DFT results

Q: What does DFT-r2SCAN give for KCrF4 in Fd-3m (remark: another spin order may be lower)?
A: The net magnetic moment per f.u. is 3.0 μ_B.